r²SCAN+SOC run on N₃O₁₁RbU (No. 167) finished: spin-orbit-induced spin splitting in the valence band = 0.00 meV, valence-band spin-splitting constant = 0.00 eV Å, spin splitting ΔCB = 0.00 meV, conduction-band spin-splitting coefficient α = 0.00 eV Å
r2SCAN meta-GGA run on V4AlSn (P4/mmm) finished: avg. Im ε_inter for λ from 800 to 2500 nm = 16
HSE06 hybrid DFT run on Cu(IO3)2 (P21) finished: maximum magnitude of the atomic-sphere moment μ(Cu) = 0.78 Bohr magnetons
r2SCAN meta-GGA run on C15 NdPt₂ (remark: 4f levels left out) finished: calculated Eg = 0.00 eV
r2SCAN meta-GGA run on AsBiHf₄Sb₂Ta₈ (No. 25) finished: crystal density = 14.23 g/cc, E_hull (compound itself excluded from the hull) = 54 meV per atom, cohesive energy Ec = 6.49 eV atom⁻¹, electronic density of states at the Fermi level N(EF) = 0.47 per eV per atom
r2SCAN meta-GGA run on Cd₂Hg₂S₃Se (No. 6), (010)-plane biaxial strain: -1.5% finished: volume = 26.3 Å³/atom
DFT (PBEsol) run on TaNb4Mo5 (P4/mmm) (remark: without LO-TO splitting) finished: ω_max(Γ) = 260 cm-1
DFT-LDA run on CrGa₄ (No. 229) finished: E_f = -0.18 eV atom⁻¹
r2SCAN meta-GGA run on Fe₂Ni₃ (No. 12) finished: electronic DOS at the Fermi energy = 0.66 per eV per atom
r2SCAN meta-GGA run on Ag₃FeSc₄ (No. 123) finished: reflectance at 450 nm = 40 %, reflectance at 550 nm = 39 %, reflectance at 633 nm = 48 %, reflectance at 650 nm = 49 %
r²SCAN+rVV10 run on Sb₂Se₃ in bilayer form finished: interlayer normal stiffness = 41.6 GPa/nm, in-plane interlayer spring constant per unit area (k∥) = 17.2 GPa/nm, gap between the layers' outermost nuclei = 2.832 Å
r2SCAN meta-GGA run on F₆HgKLiRb (No. 129) finished: crystal density = 5.020 g/cc, mean nearest-neighbour (NN) spacing = 2.210 Å, a-axis lattice constant = 5.938 Å, lattice parameter c = 8.369 Å
r²SCAN+rVV10 run on MOF-76 (C₉H₃DyO₆) finished: O 2p orbital occupancy per atom = 4.7, occupied O 2p band center relative to the valence band maximum = -2.74 eV
DD-PBE0 run on F₃Na₃O₃W (No. 146) finished: calculated minimum direct energy gap = 8.734 eV
r2SCAN meta-GGA run on AgAsO₆V (No. 15), 600 K finished: median MFP of heat-carrying phonons = 14 nm, median speed of heat-carrying phonons = 2.8 km s⁻¹, median lifetime of the phonons responsible for heat conduction = 4.9 ps
HSEsol run on LaP₂Pt₂Sr (No. 164), (0001) plane strained biaxially by +2%, remaining dimensions unchanged finished: near-Fermi-level density of states (DOS, window half-width ≈ 0.2 eV) = 0.159 states/eV per atom
r²SCAN with HSE06 band edges run on NO₃PSr₂ (No. 62), native O interstitial (Oᵢ) finished: (0/2−) transition level above the valence band = 2.98 eV, (0/2−) transition level below the conduction band = 2.27 eV
r2SCAN meta-GGA run on Li₃S₄Sb (No. 31) finished: me* (DOS) = 2.5 m₀, effective conduction band density of states (300 K) = 9.9e+19 per cm³, CB1–CB2 separation = 0.00 eV, hole effective mass = 2.5 m₀, density-of-states mass md* for holes = 3.1 m₀, effective density of states in the valence band at 300 K = 1.4e+20 per cm³
r²SCAN+rVV10 run on Ca4Te3 (R-3m) finished: monolayer strain on release from the crystal = -0.7 %, repeat distance per layer in the bulk = 14.36 Å, closest interlayer contact distance = 4.07 Å
r2SCAN meta-GGA run on V12Sn3Sb (Pmmm) finished: total magnetic moment per atom = 0.00 Bohr magnetons per atom
r2SCAN meta-GGA run on AlFe in contact with a-HfO₂ (remark: a learned potential made the glass; this method failed a lab check: effective work function on HfO₂) finished: EWF = 3.51 eV
r2SCAN meta-GGA run on alpha-O₇V₂Zn₂, 300 K finished: lattice thermal conductivity = 2.3 W/m·K, monoisotopic lattice thermal conductivity = 2.3 W/m·K, phonon thermal conductivity for a grain size of 100 nm = 1.9 W/m·K, thermal diffusivity due to phonons = 0.98 mm²/s, isochoric heat capacity Cv = 2.34 MJ/(m³ K), heat-capacity-weighted anharmonic linewidth-to-frequency ratio in percent = 4.2
r²SCAN+U run on Ca2FeAlO5 (Pnma) finished: electron effective mass = 42.00 m₀
r2SCAN meta-GGA run on B₁₂Ga₃IK₃S₁₂Sm (No. 182) finished: E_f = -0.94 eV atom⁻¹